Computed values

Lu3Ni2Au (P4/mmm); HSE06; volume of the conventional unit cell (6 atoms): 116.1 Å³
K2PdS2 (Immm); r²SCAN; volume of the unit cell: 241.8 Å³; number of formula units Z: 2
ZrVSi2 (Pmn21); LDA; conventional cell volume: 118.0 Å³; number of atoms in the cell: 8
Y4Co3MnO14 (R-3m); r2SCANh; volume of the unit cell (hexagonal axes, 66 atoms): 707.5 Å³
VTeO4Cl (P21); r2SCAN+D4; cell volume V: 222.5 Å³; number of formula units Z: 2
ordered In0.5Ga0.5As (Pmn21); PBEsol; volume of the unit cell (8 atoms): 202.9 Å³; volume per atom: 25.36 Å³
MgY3C (Pm-3m); r²SCAN; volume of the conventional unit cell: 124.5 Å³; number of atoms in the cell: 5
RbBe2Al7V2O18 (R-3m); r²SCAN; unit cell volume (hexagonal axes, Z = 3): 984.6 Å³